| formula | symmetry | system | functional | γ$_{el}$ [mJ/(mol K²)] |
|---|---|---|---|---|
| W$_{2}$CrSi$_{2}$C$_{5}$ | P3m1 | with the lattice vectors of W$_{2}$HfSi$_{2}$C$_{5}$ | PBEsol+DMFT | 27.86 |